DFT results

formula	symmetry	functional	result
Rb₄LaU₃Te₈	#166	r²SCAN+rVV10	magnitude of the spin contribution to the uranium magnetic moment in the presence of SOC 2.66 μ_B; total spin moment M_spin with spin–orbit coupling (SOC) 8.68 μB per formula unit
Cs₃TlAu₆S₅	#157	r²SCAN+rVV10	n(Cs 5p) per atom summed over filled states 6.0; centroid of the occupied Cs 5p PDOS (E_VBM = 0) -8.07 eV; n(Tl 6s) per atom summed over filled states 1.9; centroid of the occupied Tl 6s PDOS (E_VBM = 0) -3.99 eV; n(Tl 6p) per atom summed over filled states 1.0; n(Au 5d) per atom summed over filled states 9.6